r²SCAN run on α-zinc pyrovanadate finished: C44 = 45.6 GPa, C55 = 35.6 GPa, C66 = 25.2 GPa, C15 = -7.5 GPa, C25 = -7.4 GPa, C35 = -20.5 GPa
r²SCAN run on Ag2PdCr2S6 [C2/m, monoclinic] finished: C46 = 1.4 GPa